{"formula": "Ta(110) on KCl(001) (rock salt structure)", "xc": "r²SCAN+rVV10", "remark": "this method failed a lab check: a work of adhesion's change between two substrates", "work of separation [J/m²]": 0.37, "work of adhesion (at most twice the metal's surface energy) [J/m²]": 0.37, "contact angle [degrees]": 151}
{"formula": "Cu5S", "sg": "C2/m", "xc": "WC", "formation energy [eV per atom]": 0.05}
{"formula": "Y8C4O3", "sg": "C2/m", "xc": "DFT-r2SCAN", "elastic constant (C46) [GPa]": 1.4}
{"formula": "BiTeCl", "sg": "P63mc", "case": "2D form, 3 layers thick", "xc": "DFT (LDA)", "cleavage energy [J/m²]": 0.34}